Simulation summary

crystal  symmetry  method  remark  result
ScSrGe  P4/nmm, #129  r2SCAN  -  net magnetic moment per formula unit 1.00 μB
InMn2CuTe4  I-42m, #121  r2SCAN  -  net moment 0.00 μB per formula unit
Al16Mg13  I-43m, #217  r2SCAN  -  magnetic moment 0.00 μB per formula unit
Ni2UP2  I4/mmm, #139  LDA  other calculations of this phase find no net moment  net magnetic moment 1.29 μB per formula unit
SnCuRu2  P6_3/mmc, #194  r2SCAN  -  net magnetic moment per formula unit 0.00 μB
BeRb2Se2  Ibam, #72  r²SCAN+rVV10  -  total spin moment 0.00 μB per formula unit
VB2  P6_3/mmc, #194  r2SCAN  -  net moment per formula unit 0.00 μB
rocksalt MnO  Fm-3m, #225  LDA  not the ground state  net magnetic moment 4.5 μB/formula unit
Ag4Br2Cl2F  C2/m, #12  r²SCAN+rVV10  -  total spin moment 0.93 μB/formula unit
MnZn3S4  P3m1, #156  HSE06  -  total magnetic moment 0.00 μB/formula unit
Mg2CuSe6  Pnnm, #58  r²SCAN+rVV10  the magnetic order is undecided  total magnetic moment per formula unit 0.48 μB
W3In2O12  Pbcn, #60  r2SCAN  -  net moment 0.00 μB per formula unit
AlMn2  P6/mmm, #191  PBE  -  net magnetic moment 0.00 μB per formula unit
Co17Hf2  R-3m, #166  r2SCAN  -  magnetic moment per formula unit 27.58 μB
MgCuO2  R-3m  PBE+U  another spin order may be lower  magnetic moment per formula unit 1.0 μB
YCu31O48  R3  r²SCAN+U  -  magnetic moment 2.00 μB/formula unit
Mn2YbSb2  P-3m1, #164  r²SCAN+rVV10  -  total magnetic moment 0.00 μB per formula unit
Bi12Pd4Ba  Im-3, #204  r²SCAN+rVV10  -  net moment 0.00 μB per formula unit
ScY5N6  C2/m, #12  r²SCAN+rVV10  -  magnetic moment 0.00 μB per formula unit
NbHf4C4N  Cm, #8  PBEsol  -  total magnetic moment per formula unit 0.00 μB
Li3Mo3O8  R3m  r2SCAN  -  total magnetic moment 0.00 μB per formula unit
RuNd6O12  R-3, #148  r2SCAN  4f moments left out; the magnetic order is undecided  total spin moment 2.00 μB per formula unit
NiCoMg  Imma, #74  r2SCAN  -  magnetic moment 2.08 μB/formula unit
IrMnTi4  P4/mmm, #123  PBEsol  -  net magnetic moment 0.17 μB per formula unit
Ga9Ag2Y3  Immm, #71  r2SCAN  -  net magnetic moment 0.00 μB/formula unit
MnK4Si2O7  P-1, #2  PBE+U  another spin order may be lower  magnetic moment per formula unit 5.00 μB
Al2ZnGeSb4  P-42m, #111  r²SCAN+rVV10  -  magnetic moment 0.00 μB/formula unit
MgLiP  P6_3mc, #186  r2SCAN  -  magnetic moment 0.00 μB/formula unit
Sn2Ga4V2Nb3  Pmmn, #59  PBE  -  magnetic moment per formula unit 0.00 μB
NbV2Al4  I4/mmm  r2SCAN  -  magnetic moment per formula unit 0.00 μB
BaAg2  Imma  r2SCAN  -  net moment per formula unit 0.00 μB
Mg2MnF6  P-31m  r2SCAN  -  net magnetic moment 0.00 μB per formula unit